MoTeSe (space group R3m) by PBE+D3(BJ) => cell volume (hexagonal axes, Z = 3) 194.7 Å³, volume per atom 21.64 Å³
Hf6NbC4N3 (space group R3m) by PBEsol => cell volume V (hexagonal axes) 492.3 Å³, number of formula units Z 3
Fe11Co5 (space group P4/mmm) by r2SCAN => unit cell volume (16 atoms) 183.0 Å³, volume per atom 11.44 Å³
ilmenite-type magnesium metasilicate by rigid-ion Morse (force field) => unit cell volume (hexagonal axes) 277.7 Å³, number of formula units Z 6
AgCuMgSiTe4 (space group I-4) by HSE06 => volume of the conventional unit cell (Z = 2) 474.1 Å³, volume per atom 29.63 Å³
Ta3NbO10 (space group Pm) by PET-OMAD-S (machine-learned potential) => unit-cell volume (14 atoms) 192.8 Å³, volume per atom 13.77 Å³
Ni5InAs (space group P4/mmm) by r2SCAN => cell volume V 89.53 Å³, number of atoms in the cell 7
SnGeSi (space group P-3m1) by SCAN+rVV10 => volume of the unit cell (6 atoms) 151.1 Å³
CrTa2CN2 (space group Imm2) by MACE-MPA-0 (machine-learned potential) => unit cell volume 121.1 Å³, number of formula units Z 2
Pd2AuTe6 (space group P-31m) by PET-OMat-S (machine-learned potential) => unit cell volume 231.3 Å³, number of atoms in the cell 9
SrY2Si2S8 (space group Cc) by r2SCAN => unit cell volume 1202 Å³, number of atoms in the cell 52, volume per atom 23.11 Å³
BaNiPH (space group P4/mmm) by r2SCAN => cell volume V 298.1 Å³, number of atoms in the cell 16, volume per atom 18.63 Å³